Calculated properties

With DFT-HSE06, we obtain for hexagonal ZrAuGa (#194) (remark: doubtful: it includes the strain energy of another functional's geometry) an energy relative to the F-43m structure of -5.44 meV/atom.